{"formula": "La2RuPtAl2", "sg": "Pmc2_1", "case": "(011) surface", "xc": "RPBE", "remark": "on the LaRu side of (011), next to La and Ru", "dissociative adsorption barrier of gas-phase N2 (RPBE) [eV]": 0.65, "dissociation barrier of adsorbed N2 (RPBE) [eV]": 1.21, "transition-state energy ETS for dissociative adsorption of N2 with the RPBE functional [eV]": 0.65, "DFT-RPBE energy of side-by-side N2 dissociation products [eV]": -0.55}